First-principles data

LiS$_4$ScTe [Imma] | DFT (r2SCAN) | mean net atomic charge of Li from Bader analysis: 0.90 e | mean net atomic charge of Sc from Bader analysis: 1.88 e | mean net atomic charge of Te from Bader analysis: 1.32 e | mean net atomic charge of S from Bader analysis: -1.02 e
BaLaAlO4 [P212121], electrons | HSE06 + SOC | Seebeck coefficient at 300 K and a carrier concentration of 1e+18 cm⁻³: -620 uV/K | Seebeck coefficient at 300 K and a carrier concentration of 1e+19 cm⁻³: -423 uV/K | Seebeck coefficient at 300 K and a carrier concentration of 1e+20 cm⁻³: -229 uV/K | Seebeck coefficient at 300 K and a carrier concentration of 1e+21 cm⁻³: -76 uV/K
Au$_2$InLaSi [P4/nmm] | DFT (r2SCAN) (remark: metallic, and in good metals electrons carry most of the heat) | K/μ: 2.34 | longitudinal acoustic velocity: 3.90 km/s | transverse speed of sound: 2.03 km/s | average sound velocity: 2.27 km/s | Debye temperature: 243 K | κ$_{min}$: 0.57 W/(m K)
AgSb$_4$ [P2$_1$/c] | r2SCAN+rVV10 | shortest Ag–Sb bond length: 2.82 Å | shortest Sb–Sb distance: 2.85 Å
Pmn21 Cu2ZnSiS4(010) on Fm-3m ZrO2(111) | r2SCAN+rVV10 with HSE06 band edges | valence band step from ZrO$_2$ to Cu$_2$ZnSiS$_4$: 2.37 eV | conduction band step from ZrO$_2$ to Cu$_2$ZnSiS$_4$: 0.07 eV
Cu$_2$Hf$_3$Se$_8$Tl$_2$ [C2/m] | r2SCAN+rVV10 | elastic tensor component C$_{46}$: 2.9 GPa
Cu3CrS4 [P-43m] | DFT (r2SCAN) | elastic tensor component C$_{11}$: 86.7 GPa | elastic tensor component C$_{12}$: 24.7 GPa | elastic tensor component C$_{44}$: 18.6 GPa
amorphous (SnO$_2$)$_{0.719}$(SiO$_2$)$_{0.24}$(In$_2$O$_3$)$_{0.042}$ | r2SCAN+rVV10 (remark: a learned potential made the glass) | average Z*(In): 3.31 e | average Z*(O): -1.94 e | average Z*(Si): 3.41 e | average Z*(Sn): 4.01 e
Ba$_2$HfMnSe$_5$ [Cmc2$_1$] | r2SCAN+rVV10 | m$_h$* (∥ c): 2.6 m_0 | m$_h$* along b: 3.6 m_0 | m$_h$* along a: 10 m_0
Ge$_2$La$_4$Pd [I-42d] | DFT (r2SCAN) | unscreened intraband plasma energy: 1.28 eV | lowest unscreened intraband plasma energy over electric-field directions: 1.13 eV | lowest plasmon energy ħω_pl: 11.75 eV | solar absorptance of an opaque sample: 49 % | luminous transmittance of a 10 nm thick film: 26 % | spectral width of the hyperbolic regime: 0.00 eV
HfMnO$_6$Sr$_2$ [C2/m], T = 600 K | r2SCAN+U | lattice contribution to the thermal conductivity: 2.5 W/(m K) | isotopically pure lattice thermal conductivity: 2.5 W/(m K) | phonon thermal conductivity for a grain size of 100 nm: 2.4 W/(m K) | thermal diffusivity α (lattice only): 0.78 mm²/s | isochoric heat capacity per unit volume: 3.16 MJ/(m³ K) | heat-capacity-weighted anharmonic phonon linewidth as a percentage of frequency: 5.6
alpha-platinum dioxide [P-3m1], CB electrons | HSE06 + SOC | Seebeck coefficient at 300 K and a carrier concentration of 1e+18 cm⁻³: -645 uV/K | Seebeck coefficient at 300 K and a carrier concentration of 1e+19 cm⁻³: -447 uV/K | Seebeck coefficient at 300 K and a carrier concentration of 1e+20 cm⁻³: -254 uV/K | Seebeck coefficient at 300 K and a carrier concentration of 1e+21 cm⁻³: -96 uV/K
chalcopyrite As$_2$BeSi, native Be interstitial (Be$_{i}$), optimal growth conditions for forming the defect | r2SCAN with HSE06 band edges | E$_f$(q = +2, E$_F$ = E$_{VBM}$): 1.28 eV | E$_f$(q = +1, E$_F$ = E$_{VBM}$): 1.96 eV | E$_f$(q = 0, E$_F$ = E$_{VBM}$): 3.10 eV | E$_f$(q = -1, E$_F$ = E$_{VBM}$): 5.07 eV | E$_f$(q = -2, E$_F$ = E$_{VBM}$): 7.28 eV
Ba2YAlSe5 [P-1] | hybrid DFT (HSE06) | calculated smallest direct band-gap energy E$_g$,dir: 2.82 eV | calculated electronic band gap E$_g$ with SOC included: 2.44 eV
CrO$_6$TeTm [P-31c], T = 300 K | r2SCAN+U | lattice thermal conductivity (κ$_l$) along [100]: 14 W/(m K) | lattice contribution to the b-axis thermal conductivity: 14 W/(m K) | c-axis phonon thermal conductivity k$_{ph}$: 12 W/(m K)
As2Te2S [R-3m], electrons | r2SCAN + SOC (remark: The undoped crystal's own electrons and holes change the coefficient by 10 μV/K or more up to 10¹⁸ per cm³ at 600 K and up to 10¹⁹ at 900 K, and the second set's often at heavier doping and lower temperature too. Those values hang on the gap, and on giving electrons and holes the same relaxation time. r2SCAN usually makes a gap too narrow. HSE06 gives these bands a gap of 0.81 eV) | highest power factor normalised by the relaxation time at 300 K: 14 ×10¹⁰ W/(m K² s)
As$_2$HfMn$_2$ [I4/mmm] | DFT (r2SCAN) | V/N: 15 Å3/atom
Pt2AuAg8 [C2/m] | DFT (PBEsol) | lowest zone-center optical phonon frequency (negative if imaginary): 73.49 1/cm
IrNb$_5$(011) slab [Cmmm] | DFT (r2SCAN) | work function φ: 3.7 eV
Ag2SnTeSe2 [Cmc21] | r2SCAN + SOC (remark: The undoped crystal's own electrons and holes change the coefficient by 10 μV/K or more up to 10¹⁸ per cm³ at 300 K, up to 10¹⁹ at 600 K and up to 10²⁰ at 900 K, and the second set's often at heavier doping and lower temperature too. Those values, of which some even have their sign reversed, hang on the gap, and on giving electrons and holes the same relaxation time. r2SCAN usually makes a gap too narrow. HSE06 gives these bands a gap of 0.63 eV) | σ$_{cc}$/τ at zero doping and T = 300 K: 0.040 ×10¹⁸ per Ω m s | σ$_{cc}$/τ at zero doping and T = 600 K: 0.53 ×10¹⁸ per Ω m s | σ$_{cc}$/τ at zero doping and T = 900 K: 1.5 ×10¹⁸ per Ω m s
silver cadmium iron fluoride (AgCdFeF₆) [P4₂nm] | r2SCAN+U | energy above the convex hull: 37 meV/atom | ρ: 4.97 g/cm^3
Tl2CdBr4 [Pbam] | r2SCAN+rVV10 | shortest Cd–Br bond length: 2.71 Å | shortest Tl–Br bond length: 3.24 Å
AlCa$_2$Si$_3$ [Imm2] | BEEF-vdW | electronic DOS in a window of about ±0.2 eV centered on the Fermi energy: 0.313 states/eV per atom
cubic double perovskite BiF$_6$NaRb$_2$, CB electrons | r2SCAN + SOC | Seebeck coefficient at 600 K and a carrier concentration of 1e+18 cm⁻³: -755 uV/K | Seebeck coefficient at 600 K and a carrier concentration of 1e+19 cm⁻³: -557 uV/K | Seebeck coefficient at 600 K and a carrier concentration of 1e+20 cm⁻³: -359 uV/K | Seebeck coefficient at 600 K and a carrier concentration of 1e+21 cm⁻³: -165 uV/K